DFT-r2SCAN predicts that orthorhombic PdSrS2 in Cmcm, #63 (remark: has imaginary modes; without LO-TO splitting) has a highest-frequency Γ mode without LO–TO splitting of 337 cm⁻¹. r2SCAN+rVV10 shifted to the HSE06 gap gives monoclinic LiK4Rb3Cl8 in C2/m, #12 an absorption threshold for vertical transitions at α = 1 μm⁻¹ of 6.30 eV, a calculated absorption onset relative to the band gap of 0.02 eV, an absorption threshold for vertical transitions at α = 10 μm⁻¹ of 7.08 eV, an α_dir(589 nm) of 0.00 per μm and an ideal solar cell efficiency η (thickness L = 0.5 μm, direct absorption) of 0.0 %.